| Crystal | Theory | Remark | Result |
|---|---|---|---|
| Al6Ge5(10-11)/Mg3P2O8(011) stack | r²SCAN+rVV10 | - | interface separation energy 0.71 J m-2; minimum interfacial distance 1.84 Å; interface dipole -0.21 eV |
| ZrS(001)/Ni(100) stack | r²SCAN+rVV10 | - | interface separation energy 2.68 J m-2; minimum interfacial distance 2.27 Å; contact potential difference (CPD) -1.55 eV |
| Nb3Au(100)/TaSb2(20-1) stack | r²SCAN+rVV10 | - | interface separation energy 2.69 J m-2; minimum interfacial distance 2.73 Å; contact potential difference (CPD) -0.317 eV |
| NdSb(100)/RbLaO2(0001) stack | r²SCAN+rVV10 | this method failed a lab check: work of separation | interface separation energy 0.26 J m-2 |
| MnAl(001)/HoTe(100) stack | r²SCAN+rVV10 | - | interface separation energy 1.59 J m-2; minimum interfacial distance 2.64 Å |
| Hf(0001)/ZnTiO3(0001) stack | r²SCAN+rVV10 | this method failed a lab check: work of separation | interface separation energy 3.18 J m-2 |
| ZrNi3(0001)/Hf2Ge(112) stack | r²SCAN+rVV10 | - | interface separation energy 3.82 J m-2; minimum interfacial distance 2.43 Å; contact potential difference (CPD) 0.999 eV |
| Al(111)/AgCu2PS4(010) stack | r²SCAN+rVV10 | this method failed a lab check: work of separation | interface separation energy 0.803 J m-2 |